ensemble Monte Carlo (on r²SCAN's valleys corrected by HSE06) predicts that CuZn2AlSe4 [I-42m] has a percentage fall in electron velocity from its maximum on doubling the field of 32 %, a maximum electron drift velocity of 1.82 10⁷ cm/s, a field required for 90% of maximum electron velocity of 22 kV/cm, an electron drift mobility in the field direction from Monte Carlo simulation of 980 cm²/(V s), an electron peak-velocity field of 29 kV/cm and an electron ⟨E⟩ at 100 kV/cm of 0.879 eV.